DFT results

Within LDA, ReMoS4 (P-6m2, #187) (1.5 GPa) is found to have a DOS near EF (about ±0.2 eV) of 0.623 states/eV per atom and a maximum atom-resolved spin moment of 0.000 μ_B.
ordered CuBr1.5Cl0.5 (Pm, #6) (keeping the Ag2Br3Cl lattice) was studied in BEEF-vdW (remark: doubtful: it relaxed to a cell whose proportions differ from the given one's by over 8%), where its DOS near EF (about ±0.2 eV) equals 0.491 states/eV per atom, its spin polarization near the Fermi level equals -8.87 % and its maximum atom-resolved spin moment equals 0.411 μ_B.
Within r2SCAN+rVV10, Cr5Ti (C2/m, #12) ((010) biaxial strain, ε = -1.6%) is found to have a DOS near EF (about ±0.2 eV) of 0.624 states/eV per atom.
La6AuAg2 (P-3m1) was studied in HSE06, where its DOS near EF (about ±0.2 eV) equals 0.687 states/eV per atom.
Cu3NiMg2 (R-3m, #166) was studied in HSE06, where its DOS near EF (about ±0.2 eV) equals 0.252 states/eV per atom.
Within optB88-vdW, Al2MgHf (P4/mmm, #123) (keeping the HfZnAl2 lattice) is found to have a DOS near EF (about ±0.2 eV) of 0.248 states/eV per atom and an average vF of 8.060 10⁵ m/s.
YC (R-3m, #166) (keeping the YB lattice) was studied in rev-vdW-DF2, where its DOS near EF (about ±0.2 eV) equals 0.510 states/eV per atom and its average vF equals 4.373 10⁵ m/s.
A15 SnNb3 (+1.6% [001] uniaxial strain) was studied in r²SCAN, where its DOS near EF (about ±0.2 eV) equals 1.208 states/eV per atom, its energy relative to the unstrained structure equals -0.694 meV/atom and its uniaxial stress (+ tensile, − compressive) equals 1.359 GPa.